Computed values

CdCsDyTe3 (space group Cmcm) | r²SCAN+rVV10 and r²SCAN | averaged LO-phonon energy ELO 16 meV
Ba2Ca2SbAsO (space group I4mm) | r²SCAN+rVV10 and r²SCAN | averaged LO-phonon energy ELO 26 meV
Na6P4Pb3S16 (space group R3m) | DFT-r2SCAN | averaged LO-phonon energy ELO 24 meV
Ag3Te3Y (space group R-3) | r²SCAN+rVV10 and r²SCAN | averaged LO-phonon energy ELO 19 meV